Simulation summary

r2SCAN+rVV10 gives a cubic cesium tellurium bromide (111)/α-Mg3Sb2 (0001) stack a work of separation W_sep of 0.548 J/m^2 and a shortest distance across the interface of 2.47 angstrom. r2SCAN+rVV10 with dielectric-dependent hybrid r2SCAN band edges predicts that the cubic aluminum phosphide (110)/tetragonal AlGaAs2 (100) [zincblende (110)] heterojunction, lattice match 3 (remark: this method missed its lab check) has a ΔEv (AlP relative to AlGaAs2) of -0.95 eV and a ΔEc (AlP relative to AlGaAs2) of -0.25 eV.